DFT results

According to MACE-MPA-0 (machine-learned potential), In$_{2}$BP$_{2}$As (Imm2, No. 44) has a volume of the conventional unit cell of 264.2 Å³ and a number of atoms in the cell of 12.

According to MACE-MPA-0 (machine-learned potential), Rh$_{3}$Al$_{4}$ (R$\bar{3}$m, No. 166) has a volume of the conventional unit cell (hexagonal axes, Z = 3) of 314.7 Å³ and a volume per atom of 14.98 Å³.

At the PBE+D3(BJ) level, K$_{3}$Cl$_{2}$Br (P$\bar{6}$m2, No. 187) shows a volume of the conventional unit cell of 194.6 Å³ and a number of atoms in the cell of 6.

At the rVV10+U level, LaYPd$_{2}$ (Pm, No. 6) shows a volume of the conventional unit cell (Z = 1) of 98.43 Å³.

At the r2SCAN+U level, La$_{4}$V$_{3}$SiO$_{16}$ (P$\bar{4}$m2, No. 115) shows a volume of the conventional unit cell of 361.2 Å³ and a number of formula units Z of 1.

According to PBE, Li3Sn (R-3m) has a volume of the conventional unit cell (hexagonal axes) of 433.0 Å³, a number of atoms in the cell of 24 and a volume per atom of 18.04 Å³.

According to PBEsol, KLiSnS$_{2}$ (C2/m, No. 12) has a volume of the conventional unit cell of 517.8 Å³ and a number of formula units Z of 4.

At the PBEsol level, hcp copper (P6$_{3}$/mmc, No. 194) shows a volume of the conventional unit cell of 22.55 Å³, a number of atoms in the cell of 2 and a volume per atom of 11.27 Å³.